Calculated properties

crystal & symmetry & theory & remark & E$_f$ [eV per atom] & experiment \\
\hline
rhombohedral Ga$_5$N$_3$As$_2$ & R3m, rhombohedral & r2SCAN & - & -0.2 & - \\
hexagonal Au$_3$Ag$_3$Sn$_2$ & P$\bar{6}$m2, hexagonal & PBEsol & - & -0.1 & - \\
trigonal ScRe$_2$C$_2$ & P$\bar{3}$m1, trigonal & r2SCAN & - & -0.4 & - \\
pyrite-type PbO$_2$ & - & HSE06 & - & -0.7 & PbO2 (tetragonal, P42/mnm): formation enthalpy -277.4 kJ/mol (298 K) \\
rhombohedral Rb$_2$CdNiCl$_6$ & R$\bar{3}$m, rhombohedral & r2SCAN+U+rVV10 & - & -1.6 & - \\
tetragonal MgAg$_2$Sn & P4/mmm, tetragonal & HSE06 & doubtful: it includes the strain energy of another functional's geometry & -0.1 & - \\
Cu4Ru2NiAl9 & P4mm & PBEsol & - & -0.3 & - \\
CsSrH2F & P4/mmm & PBEsol & - & -1.4 & - \\
hexagonal ZrNi$_2$Sb & P6$_3$/mmc, hexagonal & SCAN & - & -0.7 & - \\
hexagonal ScGaO$_3$ & P6$_3$/mmc, hexagonal & HSE06 & - & -2.8 & - \\
rhombohedral Zn$_2$Rh$_3$O$_8$ & R$\bar{3}$m, rhombohedral & r2SCAN & - & -1.1 & - \\
Ag$_{5}$CeRa$_{2}$S$_{6}$ & C2/m, No. 12 & r2SCAN & - & -1.2 & - \\
Na3Cr3TiS8 & R-3m & r2SCAN & - & -1.3 & - \\
rhombohedral La$_2$Ru$_3$Pt & R$\bar{3}$m, rhombohedral & WC & doubtful: it includes the strain energy of another functional's geometry & -0.4 & - \\
TiAgScSe4 & #74 & HSE06 & doubtful: it includes the strain energy of another functional's geometry & -1.3 & - \\
orthorhombic Sr$_2$ZnAs$_2$ & Cmc2$_1$, orthorhombic & r2SCAN+rVV10 & - & -1.2 & - \\